DFT results

| Compound | Space group | Theory | CIE 1976 lightness | CIELAB a* (+ red, − green) | CIE 1976 b* coordinate | C*ab |
|---|---|---|---|---|---|---|
| La6Co2Pt | P-31m | r2SCAN+rVV10 | 78 | 0.00 | -2 | 2 |
| Zr6IrPd5 | Immm | DFT-r2SCAN | 79 | 2 | 21 | 22 |
| Ca3Pd2Au2 | C2/m | DFT-r2SCAN | 76 | 5 | 13 | 14 |
| Sc2AsSe | R-3m | DFT-r2SCAN | 60 | -1 | -6 | 6 |
| Ba2RhZn | R3m | r2SCAN+rVV10 | 73 | -3 | -4 | 4 |
| Ba3Rh4Sn4 | I-43m | DFT-r2SCAN | 74 | -3 | 2 | 4 |
| SrPt2Bi2 | P21/m | r2SCAN+rVV10 | 73 | 2 | 6 | 6 |
| Sc2TaRu5Si2 | P4/mbm | DFT-r2SCAN | 77 | -1 | -1 | 2 |
| La4OsPtBr2 | P2/m | r2SCAN+rVV10 | 62 | 4 | -7 | 8 |
| CuGaAl | F-43m | DFT-r2SCAN | 72 | 5 | -24 | 24 |
| VCrPt2 | P4/mmm | DFT-r2SCAN | 80 | 0.00 | -4 | 4 |
| CaZr2H7 | I4mm | DFT-r2SCAN | 67 | 1 | 0.00 | 1 |
| Y3Au4Si2 | C2/m | DFT-r2SCAN | 78 | 1 | 13 | 13 |
| Cu3GeSe2S2 | C2 | DFT-r2SCAN | 56 | 3 | 3 | 4 |
| La3Mg4Si4 | Immm | DFT-r2SCAN | 73 | -2 | -4 | 5 |
| ScMn2Al | P4mm | DFT-r2SCAN | 81 | -4 | 10 | 11 |
| TmCuAs2 | P4/nmm | DFT-r2SCAN | 73 | 3 | 8 | 9 |
| Na2HgIn3 | Pmm2 | DFT-r2SCAN | 91 | -2 | 12 | 12 |
| TiTa2Ir9 | P4/mmm | DFT-r2SCAN | 81 | -1 | -2 | 2 |
| Ba2Au2In | C2/c | DFT-r2SCAN | 82 | -1 | 12 | 12 |
| Y4Co3Ga16 | P4/mmm | DFT-r2SCAN | 81 | 0.00 | 0.00 | 0.00 |
| LaGaN | Cmcm | DFT-r2SCAN | 63 | 10 | 5 | 11 |
| Sc2NiS | Cmcm | DFT-r2SCAN | 72 | 6 | 4 | 7 |
| YPt2GaAl | I-4m2 | DFT-r2SCAN | 84 | 1 | 27 | 27 |